When NbIr3Ga2 (P4/mmm) is calculated with r²SCAN, the E_above_hull is 39 meV atom⁻¹, the cohesive energy per atom is 6.15 eV atom⁻¹, the density of states at the Fermi level is 0.28 per eV per atom, the Sommerfeld parameter γ from the bare DOS at E_F is 3.96 mJ/(mol K²), the density ρ is 15.48 g/cm^3 and the formation energy per atom including spin-orbit coupling is -0.543 eV atom⁻¹.

When Na3Mn3USe8 (R-3m) is calculated with r²SCAN, the E_above_hull is 34 meV atom⁻¹, the cohesive energy per atom is 3.71 eV atom⁻¹, the density of states at the Fermi level is 0.38 per eV per atom, the Sommerfeld parameter γ from the bare DOS at E_F is 13.3 mJ/(mol K²), the density ρ is 5.15 g/cm^3 and the formation energy per atom including spin-orbit coupling is -1.127 eV atom⁻¹.

When TiTa5Ru6 (Immm) is calculated with r²SCAN, the E_above_hull is 34 meV atom⁻¹, the cohesive energy per atom is 7.32 eV atom⁻¹, the density of states at the Fermi level is 0.77 per eV per atom, the Sommerfeld parameter γ from the bare DOS at E_F is 21.7 mJ/(mol K²), the density ρ is 13.94 g/cm^3 and the formation energy per atom including spin-orbit coupling is -0.471 eV atom⁻¹.

We ran r2SCAN+rVV10 on MnTaS4 (P2/m) and found that its E_above_hull is 27 meV atom⁻¹, its cohesive energy per atom is 5.00 eV atom⁻¹, its density of states at the Fermi level is 0.29 per eV per atom, its Sommerfeld parameter γ from the bare DOS at E_F is 4.08 mJ/(mol K²), its density ρ is 5.13 g/cm^3 and its formation energy per atom including spin-orbit coupling is -0.982 eV atom⁻¹.

When La2CuAuAl6 (P4mm) is calculated with r²SCAN, the E_above_hull is 2 meV atom⁻¹, the cohesive energy per atom is 4.29 eV atom⁻¹, the density of states at the Fermi level is 0.25 per eV per atom, the Sommerfeld parameter γ from the bare DOS at E_F is 5.8 mJ/(mol K²), the density ρ is 5.75 g/cm^3 and the formation energy per atom including spin-orbit coupling is -0.627 eV atom⁻¹.

We ran r²SCAN on NbZnGa (Amm2) and found that its E_above_hull is 15 meV atom⁻¹, its cohesive energy per atom is 3.92 eV atom⁻¹, its density of states at the Fermi level is 0.23 per eV per atom, its Sommerfeld parameter γ from the bare DOS at E_F is 1.62 mJ/(mol K²) and its density ρ is 8.41 g/cm^3.

We ran r²SCAN on Mg7Pd2In2 (Immm) and found that its E_above_hull is 36 meV atom⁻¹, its cohesive energy per atom is 2.60 eV atom⁻¹, its density of states at the Fermi level is 0.28 per eV per atom, its Sommerfeld parameter γ from the bare DOS at E_F is 7.4 mJ/(mol K²) and its density ρ is 4.61 g/cm^3.

We ran r²SCAN on MgMoB4 (P6/mmm) and found that its E_above_hull is 33 meV atom⁻¹, its cohesive energy per atom is 5.67 eV atom⁻¹, its density of states at the Fermi level is 0.16 per eV per atom, its Sommerfeld parameter γ from the bare DOS at E_F is 2.28 mJ/(mol K²) and its density ρ is 5.00 g/cm^3.

When KEu4F10 (I4/m) is calculated with r²SCAN, the E_above_hull is 0.0 meV atom⁻¹, the cohesive energy per atom is 5.28 eV atom⁻¹, the density of states at the Fermi level is 1.10 per eV per atom, the Sommerfeld parameter γ from the bare DOS at E_F is 38.8 mJ/(mol K²) and the density ρ is 5.75 g/cm^3.

We ran r²SCAN on Hf2Ti3Bi2 (C2/m) and found that its E_above_hull is 20 meV atom⁻¹, its cohesive energy per atom is 4.66 eV atom⁻¹, its density of states at the Fermi level is 0.50 per eV per atom, its Sommerfeld parameter γ from the bare DOS at E_F is 8.26 mJ/(mol K²), its density ρ is 10.19 g/cm^3 and its formation energy per atom including spin-orbit coupling is -0.158 eV atom⁻¹.

When gallium bismuthide (GaBi) (P4/nmm) is calculated with r2SCAN+rVV10, the E_above_hull is 77 meV atom⁻¹, the cohesive energy per atom is 2.71 eV atom⁻¹, the density of states at the Fermi level is 0.31 per eV per atom, the Sommerfeld parameter γ from the bare DOS at E_F is 1.46 mJ/(mol K²), the density ρ is 8.37 g/cm^3 and the formation energy per atom including spin-orbit coupling is 0.089 eV atom⁻¹.

When Sc6CuIn5 (Cmmm) is calculated with r²SCAN, the E_above_hull is 48 meV atom⁻¹, the cohesive energy per atom is 3.81 eV atom⁻¹, the density of states at the Fermi level is 0.53 per eV per atom, the Sommerfeld parameter γ from the bare DOS at E_F is 14.9 mJ/(mol K²) and the density ρ is 5.86 g/cm^3.

When ScZr3Rh4 (Pmmm) is calculated with r²SCAN, the E_above_hull is 56 meV atom⁻¹, the cohesive energy per atom is 6.22 eV atom⁻¹, the density of states at the Fermi level is 0.79 per eV per atom, the Sommerfeld parameter γ from the bare DOS at E_F is 14.88 mJ/(mol K²) and the density ρ is 8.70 g/cm^3.

We ran r²SCAN on Ta5P4 (I4/m) and found that its E_above_hull is 160 meV atom⁻¹, its cohesive energy per atom is 6.72 eV atom⁻¹, its density of states at the Fermi level is 0.30 per eV per atom, its Sommerfeld parameter γ from the bare DOS at E_F is 6.30 mJ/(mol K²), its density ρ is 10.86 g/cm^3 and its formation energy per atom including spin-orbit coupling is -0.802 eV atom⁻¹.

We ran r²SCAN on Sc2Mg3Ru (P4/mmm) and found that its E_above_hull is 0.0 meV atom⁻¹, its cohesive energy per atom is 3.54 eV atom⁻¹, its density of states at the Fermi level is 0.41 per eV per atom, its Sommerfeld parameter γ from the bare DOS at E_F is 5.88 mJ/(mol K²) and its density ρ is 3.49 g/cm^3.

We ran r²SCAN on Au2ZnAl (P4mm) and found that its E_above_hull is 11 meV atom⁻¹, its cohesive energy per atom is 3.29 eV atom⁻¹, its density of states at the Fermi level is 0.24 per eV per atom, its Sommerfeld parameter γ from the bare DOS at E_F is 2.28 mJ/(mol K²), its density ρ is 12.31 g/cm^3 and its formation energy per atom including spin-orbit coupling is -0.326 eV atom⁻¹.